{"formula": "trigonal HfNbCGe", "sg": "P-3m1", "case": "biaxially strained by -2.4% in the (11-20) plane", "xc": "DFT (r2SCAN)", "strain normal to the (11-20) plane [%]": 2.250}